Simulation summary

Compound & Symmetry & Method & Remark & Result \\
\hline
TaV3P2 & I4mm & HSE12s & - & conventional cell volume 157.4 Å³; number of atoms in the cell 12 \\
bismuth orthoniobate & Cmc2_1 & r²SCAN+rVV10 & - & conventional cell volume (24 atoms) 325.9 Å³; volume per atom 13.58 Å³ \\
wurtzite cadmium(II) sulfide & P6_3mc & PBE & - & conventional cell volume (Z = 2) 103.6 Å³; volume per atom 25.89 Å³ \\
frohbergite (iron ditelluride) & - & r²SCAN+rVV10 & - & conventional cell volume (6 atoms) 125.7 Å³ \\
Sc2W2BC2 & P1 & r2SCAN & - & conventional cell volume (Z = 2) 187.1 Å³; volume per atom 13.36 Å³ \\
Pt2TlSb & P-6m2 & r2SCAN & - & conventional cell volume 84.04 Å³; number of atoms in the cell 4 \\
Rb2LiAlP2 & Ibam & r²SCAN+rVV10 & - & conventional cell volume 585.8 Å³; number of atoms in the cell 24 \\
Ti2Al & Pnma & r²SCAN+D3(BJ) & - & conventional cell volume 194.4 Å³; number of formula units Z 4 \\
Ir7Rh2 & P-31m & PBEsol & - & conventional cell volume (Z = 1) 125.3 Å³; volume per atom 13.92 Å³ \\
ScSn & I4_1/amd & r2SCAN & - & conventional cell volume (Z = 4) 181.3 Å³; volume per atom 22.66 Å³ \\
V2PtPdGa2 & P-6m2 & SevenNet-l3i5 (machine-learned potential) & not the ground state & conventional cell volume 87.80 Å³; number of atoms in the cell 6; volume per atom 14.63 Å³ \\
Mg4SnPbO8 & F-43m & LDA & - & conventional cell volume 629.4 Å³; number of formula units Z 4; volume per atom 11.24 Å³ \\
MgZn4Se2STe2 & Cm & r2SCAN & - & conventional cell volume 500.4 Å³; number of formula units Z 2 \\
Al3InP2AsSb & Pmm2 & PET-MAD-S 1.6+D3(BJ) (machine-learned potential) & - & conventional cell volume 192.9 Å³; number of atoms in the cell 8; volume per atom 24.11 Å³ \\
L12 TaCo3 & Pm-3m & PBEsol & - & conventional cell volume 46.25 Å³; number of formula units Z 1 \\
Ga2Al3P5 & C2 & r2SCAN & - & conventional cell volume 407.8 Å³; number of formula units Z 2 \\